GeIn₂S₄ (C2/m), mobile electrons
functional: r2SCAN + spin-orbit coupling
remark: The undoped crystal's own electrons and holes change the coefficient by 10 μV/K or more up to 10¹⁹ per cm³ at 900 K, and the second set's often at heavier doping and lower temperature too. Those values hang on the gap, and on giving electrons and holes the same relaxation time. r2SCAN usually makes a gap too narrow. HSE06 gives these bands a gap of 1.15 eV
highest power factor over relaxation time (300 K): 10 ×10¹⁰ W/(m K² s)
highest power factor over relaxation time (600 K): 29 ×10¹⁰ W/(m K² s)
highest power factor over relaxation time (900 K): 49 ×10¹⁰ W/(m K² s)

Ag2PbBr4 (C2/m), +1.5% biaxial strain in the (010) plane
functional: DFT-HSE06
theoretical smallest direct gap: 3.642 eV

Ba3InO (Pm-3m), (110) surface
functional: RPBE
adsorption energy of whole N2 in RPBE: -0.28 eV

Nb₃O₈V (Cm)
functional: DFT-HSE06
largest atomic moment: 2.03 μB
magnetisation: 0.00 T